chalcopyrite AgGaTe<sub>2</sub> (101)/cubic GaP (110) interface by r²SCAN+rVV10 → work of separation 0.533 J/m², shortest distance across 2.42 Å, interface dipole -0.228 eV
(111) LaAuOSe surface in Cmme, terminated by a half-occupied layer of Au over La by DFT-r2SCAN → surface energy 0.76 J/m2
Tl3TaS4 in I-43m by r²SCAN+rVV10 → bulk modulus 28 GPa
alpha-AgVO<sub>3</sub> in C2/c by DFT-r2SCAN → elastic constant (C11) 49.7 GPa, elastic constant (C12) 33.7 GPa, elastic constant (C13) 46.6 GPa, elastic constant (C22) 38.5 GPa, elastic constant (C23) 34.3 GPa, elastic constant (C33) 110 GPa
HfTiPd4 in Pmma by OFR2 (remark: doubtful: it includes the strain energy of another functional's geometry) → energy relative to the Cmmm order -3.841 meV/atom
Cd2Hg2ZnSe5 in Imm2 by DFT-PBEsol (remark: without LO-TO splitting) → highest zone-center phonon 203 cm-1
ordered Mo<sub>0.5</sub>W<sub>0.5</sub> in Amm2 by DFT-r2SCAN → electron-phonon coupling constant λ 0.329, electrons' mean free path at 300 K 15.33 nm
Al<sub>3</sub>NAs<sub>2</sub> in I-4m2, +3% biaxial strain in the (001) plane by evGW0@r²SCAN → calculated smallest direct gap 1.673 eV
NH6PO4 in I-42d by DFT-r2SCAN → energy above hull 6 meV/atom, cohesive energy 4.06 eV/atom, density 1.84 g/cm³ [lab value: density = 1.803 g/cm³ (H2_2 tetragonal)]
SrMgZn4 in P6/mmm by r²SCAN+SOC → volume 20.5 Å³/atom
BaAuGa2 in R-3m by DFT-r2SCAN → unscreened plasma energy of free electrons 4.59 eV, least unscreened plasma energy over polarisations 3.09 eV, lowest plasmon 11.02 eV, plasmonic quality −ε1/ε2 at 633 nm 0.50, sunlight absorbed by an opaque piece 45 %
CsV<sub>3</sub>O<sub>6</sub>(SeO<sub>3</sub>)<sub>2</sub> in P6<sub>3</sub>, at 600 K by DFT-r2SCAN → frequency below which heat is carried in 100 nm grains (50%) 46 cm-1, frequency below which heat is carried in 100 nm grains (90%) 432 cm-1
ordered GaSe<sub>0.625</sub>S<sub>0.375</sub> in P3m1, -1% biaxial strain in the (0001) plane by HSE06@PBE → calculated smallest direct gap 2.233 eV
Sr<sub>3</sub>In<sub>11</sub> in Immm by DFT-r2SCAN → plasma energy (a) 4.5 eV, plasma energy (b) 4.0 eV, plasma energy (c) 4.4 eV
Co<sub>2</sub>P<sub>5</sub>O<sub>16</sub> in P2/c by r²SCAN+U → electrons per atom (filled shells, Co 3d) 7.0, band centre from the valence band top (filled shells, Co 3d) -2.62 eV, electrons per atom (filled shells, P 3p) 1.1, band centre from the valence band top (filled shells, P 3p) -5.79 eV, electrons per atom (filled shells, O 2p) 5.0, band centre from the valence band top (filled shells, O 2p) -3.24 eV
Sc<sub>3</sub>HfRh<sub>4</sub> in R-3m by DFT-r2SCAN → mean Bader charge (Sc) 1.58 e, mean Bader charge (Hf) 1.64 e, mean Bader charge (Rh) -1.60 e
Ni4ZnAl5 in P4/mmm by DFT-r2SCAN → electrons per atom (filled shells, Ni 3d) 9.0, band centre from the Fermi level (filled shells, Ni 3d) -2.52 eV, electrons per atom (filled shells, Zn 3d) 9.9, band centre from the Fermi level (filled shells, Zn 3d) -8.53 eV, electrons per atom (filled shells, Al 3p) 2.5, band centre from the Fermi level (filled shells, Al 3p) -4.76 eV
KAg<sub>2</sub>PO<sub>3</sub>S in Cm by DFT-HSE06 → calculated smallest direct gap 3.061 eV
amorphous Al<sub>22</sub>Hf<sub>11.4</sub>La<sub>5.9</sub>O<sub>52.8</sub>N<sub>7.9</sub> by r²SCAN+rVV10 (remark: a learned potential made the glass; this method failed its lab check; its conductivities tend to be low) → Allen-Feldman thermal conductivity (100 K) 0.360 W/(m K), Allen-Feldman thermal conductivity (150 K) 0.525 W/(m K), Allen-Feldman thermal conductivity (200 K) 0.655 W/(m K), Allen-Feldman thermal conductivity (250 K) 0.753 W/(m K), Allen-Feldman thermal conductivity (400 K) 0.919 W/(m K), Allen-Feldman thermal conductivity (500 K) 0.973 W/(m K)
ScCu<sub>5</sub> in P6/mmm by DFT-r2SCAN → mean Bader charge (Sc) 1.65 e, mean Bader charge (Cu) -0.33 e
BaIn<sub>4</sub>Ga<sub>3</sub> in P4/mmm by DFT-r2SCAN → volume 25.6 Å³/atom
Co<sub>5</sub>ZnGa<sub>4</sub> in P4/mmm by DFT-r2SCAN → bulk modulus 159 GPa
Hf<sub>2</sub>MoIr in Fm-3m by DFT-r2SCAN → states at the Fermi level per eV per atom of its element (Hf 5d) 0.37, states at the Fermi level per eV per atom of its element (Mo 4d) 1.62, states at the Fermi level per eV per atom of its element (Ir 5d) 0.58
Mn3TiP6Te2O24 in R3 by r²SCAN+U → electron effective mass 12.00 m_e
double perovskite La<sub>2</sub>MgTiO<sub>6</sub>, lanthanum vacancy defect (Vac<sub>La</sub>) by DFT-HSE06 (remark: further charges may be stable) → transition level above valence band (+3/+2) 0.13 eV, transition level below conduction band (+3/+2) 4.81 eV, transition level above valence band (+2/+1) 0.84 eV, transition level below conduction band (+2/+1) 4.10 eV, transition level above valence band (+1/-3) 1.22 eV, transition level below conduction band (+1/-3) 3.72 eV
single-layer WSe<sub>2</sub> supported on Zr (10-10) by r²SCAN+rVV10 (remark: the sheet didn't stay whole) → unrelaxed work of separation 1.839 J/m², spacing 2.255 Å, work function of the contact 3.820 eV, change of vacuum level on adding the sheet 0.465 eV
amorphous As21Se79 by r²SCAN+rVV10 (remark: a learned potential made the glass) → density 4.270 g/cm³, Young's modulus 12.943 GPa, mean coordination 2.203, mean bond length 2.396 Å, formation energy 0.030 eV/atom
alpha-NiMoO4 in C2/m, (11-1) surface, ending in 3 O over Mo by r²SCAN+U → moment within spheres of topmost atoms (Ni) 1.64 μB
Fe<sub>5</sub>Rh<sub>3</sub> in Cmmm by DFT-r2SCAN (remark: metallic, and in good metals electrons carry most of the heat) → bulk over shear modulus 1.99, longitudinal sound speed 6.12 km/s, transverse sound speed 3.36 km/s, mean sound speed 3.74 km/s, Debye temperature 473 K, minimum lattice thermal conductivity 1.3 W/(m K)
Nb<sub>2</sub>HgZn<sub>2</sub>Al<sub>2</sub>Si<sub>2</sub> in Cmcm by DFT-r2SCAN → density 7.08 g/cm³, cohesive energy 3.96 eV/atom, states at Fermi level 0.19 per eV per atom
fcc Ag (100)/triclinic HfZrO<sub>4</sub> (110) [baddeleyite (110)] interface, fit 2 by r²SCAN+rVV10 → shortest distance across 2.39 Å, interface dipole 0.717 eV
CaLa<sub>4</sub>Si<sub>3</sub>O<sub>13</sub> in P6<sub>3</sub>, at 300 K by DFT-r2SCAN → frequency below which heat is carried (50%) 46 cm-1, frequency below which heat is carried (90%) 151 cm-1